Simulation summary

Task: estimate the GGA-PBEsol result for orthorhombic Pd3Pt (space group Cmmm).
Answer: lattice constant a 5.491 Å, lattice constant b 7.775 Å, lattice constant c 2.743 Å, density 14.59 g/cm³ and mean distance to the nearest neighbour 2.743 Å

Task: estimate the GGA-PBEsol result for an Au substitutional on Ru in cubic Ru2MnAs (space group Fm-3m) (1/16 substitution).
Answer: lattice constant a 5.991 Å, mean distance from the doped site to its 8 nearest neighbours 2.636 Å and change in volume per atom 1.648 %